{"compound": "NbW3", "space_group": "Fm-3m", "system": "(331) surface", "method": "r2SCAN meta-GGA", "WF [eV]": 4.32}
{"compound": "TlUBr5", "space_group": "No. 15", "method": "r²SCAN+U", "m_e* along a [mₑ]": 32}
{"compound": "Mn11Ge8", "space_group": "Pnma", "system": "neutral Mn vacancy, site 4c at 0.37 0.25 0.49, Mn-rich", "method": "r2SCAN meta-GGA", "E_f (unrelaxed) [eV]": 1.12, "change in net magnetic moment [Bohr magnetons]": -2.8}
{"compound": "Fm-3m TiN(100) on P212121 Rb2S5(001)", "method": "r²SCAN+rVV10", "remark": "this method failed a lab check: work of separation", "work of separation (WoS) [J/m²]": 1.14}
{"compound": "alpha-quartz SiO2", "space_group": "P3221", "system": "Mg on Si's site next to interstitial K", "method": "HSE06 hybrid DFT", "net spin magnetic moment m_s at defect charge 0 [Bohr magnetons]": 1, "net spin magnetic moment m_s at defect charge -1 [Bohr magnetons]": 0}
{"compound": "AlGa3N4(010) [Cm] [wurtzite (11-20)]/Bi2SiO5(100) [Cmc2_1] interface", "method": "r²SCAN+rVV10 with HSE06 band edges", "valence band offset (film relative to the substrate) [eV]": 0.698}
{"compound": "Sc2ZrZnC", "space_group": "P4/mmm", "method": "r²SCAN+SOC", "density of electronic states g(E) within roughly 0.4 eV on either side of the Fermi level [states/eV per atom]": 0.687}
{"compound": "Pb2ZnO2Br2", "space_group": "C2/m", "system": "on the lattice of Pb2ZnO2I2", "method": "DFT-LDA", "remark": "without LO-TO splitting", "ω_max(Γ) [1/cm]": 518}
{"compound": "In3VO7", "space_group": "No. 63", "method": "r²SCAN+SOC", "S_undoped(900 K) [μV/K]": -397}
{"compound": "beta-silicon nitride", "system": "O_N–Al_Si center", "method": "HSE06 hybrid DFT", "remark": "shallow levels aren't counted", "highest stable q [e]": 0}
{"compound": "sulphur dioxide (SO2)", "space_group": "No. 41", "method": "GW (G0W0 from r²SCAN)", "theoretical smallest valence-to-conduction band gap at the same k-point [eV]": 7.642}
{"compound": "Ti3NbIn2", "space_group": "P-3m1", "method": "r2SCAN meta-GGA", "average Bader charge of Ti [e]": 0.99, "average Bader charge of Nb [e]": -0.59, "average Bader charge of In [e]": -1.19}
{"compound": "ZrHfMo", "space_group": "P3m1", "method": "PET-OMAD-S (machine-learned potential)", "lowest optical-branch frequency at the BZ center (negative for an imaginary mode) [1/cm]": 120.4}
{"compound": "Sc2N", "space_group": "P63mc", "system": "+2.4% biaxial strain in the (11-20) plane", "method": "PET-MAD-S 1.6 (machine-learned potential)", "lowest optical-branch frequency at the BZ center (negative for an imaginary mode) [1/cm]": 59.56}
{"compound": "Mg2Au8Sb", "space_group": "No. 12", "method": "r2SCAN meta-GGA", "bare Drude plasma energy [eV]": 5.42, "lowest bare plasma energy over all polarisations [eV]": 5.17, "negative of the ratio of the real to the imaginary part of the permittivity at 633 nm": 0.93, "solar absorptance of an opaque sample [%]": 26, "visible transmittance T_vis at a film thickness of 10 nm [%]": 23, "spectral width of the hyperbolic regime [eV]": 0.00}
{"compound": "P63/mmc TaS2(0001) on R3m InSe(0001)", "method": "r²SCAN+rVV10", "remark": "this method failed a lab check: work of separation", "work of separation (WoS) [J/m²]": 0.26}